First-principles data

SrTe$_3$ (space group P$\bar{4}$2$_1$m, no. 113) was studied in SevenNet-0 (machine-learned potential) (remark: doubtful), where its volume of the conventional unit cell (8 atoms) equals 268.8 Å³.